r2SCAN meta-GGA gives Ge1 Ir2 Mg1 (P4/mmm, no. 123) (remark: metallic, and in good metals electrons carry most of the heat) a Pugh ratio (K/G) of 2.72, a longitudinal wave speed c_L of 4.71 km/s, a transverse sound velocity of 2.34 km/s, a Debye sound velocity v_D of 2.63 km/s, a Debye temp. of 323 K and a κ_min of 0.89 W/m-K.

r2SCAN meta-GGA predicts that Ge1 Ir2 Si1 (P2₁/c, no. 14) has a mean Ir Bader volume of 19.0 Å3, a mean Ge Bader volume of 13.0 Å3 and a mean Si Bader volume of 8.5 Å3.